PBEsol predicts that LiGaS2 [Pca21] has a unit cell volume (16 atoms) of 326.8 Å³.

PBEsol gives Li2GeMoN4 [I-4] a conventional cell volume (Z = 2) of 188.4 Å³ and a volume per atom of 11.77 Å³.

r2SCAN+rVV10 predicts that Tl3CeAc2Se6 [C2/m] has a unit cell volume (Z = 2) of 788.9 Å³.

AM05 gives In2Al2NAs3 [P3m1] a unit cell volume of 177.8 Å³, a number of atoms in the cell of 8 and a volume per atom of 22.23 Å³.

r²SCAN predicts that Rh3Mg2In [P4/mmm] has a volume of the conventional unit cell (6 atoms) of 91.97 Å³.

PBEsol predicts that rhombohedral Sb [R-3m] has a cell volume V (hexagonal axes) of 179.2 Å³ and a number of atoms in the cell of 6.

r²SCAN gives Sr3YZn4 [P4/mmm] a unit cell volume of 218.6 Å³, a number of atoms in the cell of 8 and a volume per atom of 27.33 Å³.

PET-OMAD-S (machine-learned potential) gives AuCuIn2S4 [I-4] a unit cell volume (16 atoms) of 354.7 Å³.